With DFT (r2SCAN), we obtain for TiLi$_2$ (P6/mmm, hexagonal) an E$_{form}$ of 0.40 eV/atom.
Calculations on the (101) surface of MnFe2AuN (P4/mmm) (ending in MnFe over FeAuN and, on the other side, ending in FeAuN over MnFe) with DFT (r2SCAN) yield a surface energy γ̄ (mean of top and bottom surfaces) of 1.93 J/m² and a mean direction-averaged surface stress (tensile positive) of 0.6 N/m.
Calculations on LaGaAlN3 (Cc) with DFT (r2SCAN) yield a net spin moment of 0.00 μB/atom.
With r²SCAN+rVV10 with HSE06 band edges, we obtain for substitutional potassium on the barium site in BaB$_2$Se$_4$ (Cc, monoclinic) (remark: further charges may be stable) a zero-phonon line for electron capture in charge state 0 of 2.36 eV, a relaxation energy for electron capture in charge state 0 of 0.58 eV, a ⟨ħω⟩ (e⁻ capture, initial q = 0) of 36 meV, a lower bound on the Huang–Rhys factor S for electron capture in charge state 0 of 16.2, a classical CC-diagram barrier to nonradiative electron trapping by a defect of charge 0 of 1.38 eV and a luminescence band maximum for radiative capture of an electron by the defect with charge 0 of 1.78 eV.